First-principles data

We ran DFT (r2SCAN) on CeIrSi (P213) and found that its formation energy is -1.04 eV atom⁻¹.

When Cs6Cl5F (C2/m) is calculated with r²SCAN+rVV10, the energy above the ground-state hull is 54 meV atom⁻¹, the cohesive energy of the solid is 3.39 eV atom⁻¹ and the ρ_calc is 3.57 g/cm³.

We ran r²SCAN+U on pseudobrookite-type ferrous dititanate and found that its energy above the ground-state hull is 2 meV atom⁻¹ and its ρ_calc is 4.14 g/cm³.

When a sheet of Li2TeI6 (R-3) (1 layer) is calculated with PBEsol+D3(BJ) (remark: doubtful: it includes the strain energy of another functional's geometry), the formation energy is -0.91 eV atom⁻¹.

We ran r²SCAN+rVV10 on Ca2YbSbBr3 (P4/mmm) and found that its formation energy is -1.90 eV atom⁻¹.

When K2Mg2Si2O7(0001) (P-31m) (a half-occupied layer of K2O termination above Si) is calculated with DFT (r2SCAN), the surface relaxation Δz of the outer K atoms (relative to the slab center, outward positive) is -0.04 Å and the surface relaxation Δz of the outer O atoms (relative to the slab center, outward positive) is 0.00 Å.

We ran r²SCAN with HSE06 band edges on aluminum substituting for zinc (Al_Zn) in Zn5TeSe4 (I-4m2) (4e position (0, 0, 0.4), grown under conditions most conducive to this defect) and found that its formation energy for EF in the middle of the band gap is -0.14 eV.

We ran HISS on the (11-20) surface of Co5Cu (P-6m2) (4.9 Å film) (remark: doubtful: the run may have ended in a false, metastable or unconverged electronic or spin state) and found that its work function φ is 4.28 eV.

When Ti3Sn (Pm-3n) is calculated with DFT (PBEsol), the atomic volume is 17.3 A^3/atom.

We ran DFT (r2SCAN) on LaCu2Zn4(101) (I4/mmm) (thickness t = 4.0 Å) and found that its surface energy σ is 1.34 J/m^2.

When a NaNbO3/Ca0.5Pb0.5SnO3 heterostructure (substrate: SrTiO3(001)) is calculated with a dielectric-dependent hybrid + SOC, the valence band offset (first layer relative to the second layer) is -1.018 eV, the calculated bandgap of the first layer is 3.481 eV and the calculated bandgap of the second layer is 3.514 eV.

We ran r²SCAN+rVV10 on C8H8BrNO2 (P21/c) and found that its C 2p orbital occupancy per atom is 2.6, its normalized first moment of the occupied C 2p projected density of states about the VBM is -4.57 eV, its H 1s orbital occupancy per atom is 0.7, its normalized first moment of the occupied H 1s projected density of states about the VBM is -4.68 eV, its O 2p orbital occupancy per atom is 4.3 and its normalized first moment of the occupied O 2p projected density of states about the VBM is -3.33 eV.

We ran DFT (r2SCAN) on α-gallium oxide hydroxide (Pnma) and found that its electron Fröhlich parameter αe is 1.38, its electron polaron binding energy is 117 meV, its electron effective mass including polaronic renormalisation is 0.41 m_e, its αh is 5.08, its binding energy of the hole polaron is 455 meV and its polaron effective mass mp* (holes) is 17 m_e.

We ran hybrid DFT (HSE06) on SrCaSn (P21/m) and found that its calculated band gap is 0.70 eV.

When β-NaFeO2-type lithium indium disulfide is calculated with DFT (r2SCAN) (remark: signs depend on the cell's orientation), the e15 component of the piezoelectric stress tensor is -0.17 C m⁻², the e24 component of the piezoelectric stress tensor is -0.14 C m⁻², the e31 component of the piezoelectric stress tensor is -0.17 C m⁻², the e32 component of the piezoelectric stress tensor is -0.21 C m⁻² and the e33 component of the piezoelectric stress tensor is 0.37 C m⁻².

When CsNiI3(10-11) (P63/mmc) (a half-occupied layer of I termination above CsI, from the bulk band edges) is calculated with hybrid DFT (HSE06), the VBM depth below vacuum is 6.38 eV.

When P4N4Cl8 (P42/n) is calculated with r²SCAN+rVV10, the band gap pressure coefficient is 11.2 meV/GPa, the calculated band-gap deformation potential dE_g/d ln V is -0.14 eV, the calculated hydrostatic deformation potential of the lowest direct gap (dE/d ln V) is -0.31 eV and the inverse volume compressibility is 12.2 GPa.

When La3Rh2PdSn3 (P-62m) is calculated with DFT (r2SCAN), the lightness (L*) is 77, the CIELAB red-green coordinate a* is 2, the CIELAB yellow-blue coordinate b* is 2 and the CIELAB chroma is 3.

We ran hybrid DFT (HSE06) on Zn5Pb (R32) and found that its lowest ω_opt(Γ) (< 0 if imaginary) is 21.34 1/cm.

We ran r²SCAN + SOC on Li4RhSbO6 (C2) and found that its Eg (r2SCAN+SOC) is 2.62 eV.

When Sc2AgZn (Cmcm) is calculated with r²SCAN+D3(BJ)-ATM, the atomic volume is 19.0 A^3/atom.

When Sc5AsSe5(100) (C2/m) (thickness t = 5.7 Å) is calculated with DFT (PBEsol), the mean density of states in a window of roughly ±0.2 eV centred on EF is 0.489 states/eV per atom.

When Y3Rh4Ge13 (Pm-3n) is calculated with DFT (r2SCAN), the formation energy is -0.52 eV atom⁻¹.

When La2BiSe (R-3m) is calculated with r²SCAN+rVV10, the Re εr at 633 nm wavelength is 7.3 and the ε2 at 633 nm is 5.7.

When Rb2UI4Cl2 (C2/m) is calculated with r²SCAN+U, the atomic volume is 41.3 A^3/atom.

When La4Pt3O8 (I4/mmm) (on the lattice of La4Ni3O8) is calculated with MACE-MPA-0 (machine-learned potential), the lowest ω_opt(Γ) (< 0 if imaginary) is -145.1 1/cm.

When monolayer SnS2 on TiN(110) is calculated with r²SCAN+rVV10 (remark: the sheet didn't stay whole), the work of separation without relaxation is 4.94 J/m^2, the interlayer distance is 2.33 Å, the WF of the contact is 3.10 eV and the change in vacuum level upon adsorption of the 2D material is 2.41 eV.

When UIr2Si2 (I4/mmm) is calculated with DFT (r2SCAN) (remark: metallic, and in good metals electrons carry most of the heat), the B/G is 1.56, the speed of longitudinal sound waves is 5.04 km/s, the transverse elastic wave velocity vt is 2.96 km/s, the mean sound velocity vm is 3.28 km/s, the θD is 384 K and the amorphous limit of the lattice thermal conductivity is 0.94 W/m·K.

When Na2CuBe2O4 (C2/m) is calculated with hybrid DFT (HSE06), the largest absolute integrated magnetization in any Cu atomic sphere is 0.71 Bohr magnetons and the largest absolute integrated magnetization in any O atomic sphere is 0.13 Bohr magnetons.

We ran DFT (r2SCAN) on AgCuSn2S4 (Fmm2) and found that its Ag 4d orbital occupancy per atom is 9.9, its normalized first moment of the occupied Ag 4d projected density of states about EF is -3.83 eV, its Cu 3d orbital occupancy per atom is 9.7, its normalized first moment of the occupied Cu 3d projected density of states about EF is -1.93 eV, its Sn 5s orbital occupancy per atom is 1.5 and its normalized first moment of the occupied Sn 5s projected density of states about EF is -7.19 eV.

We ran DFT (r2SCAN) on Ca2ZnGa3 (Cm) and found that its main component Vzz of the EFG tensor at Zn is 3.43 ×10²¹ V/m², its EFG asymmetry (Zn) is 0.16, its magnitude of CQ(Zn) is 10.1 MHz and its maximum zinc nuclear quadrupole resonance (NQR) frequency is 3.02 MHz.

We ran SCAN+rVV10 on Sn2Ge2SSe3 (R3m) (remark: doubtful: the gap is so narrow that the bands may be inverted) and found that its me* is 0.31 m_e.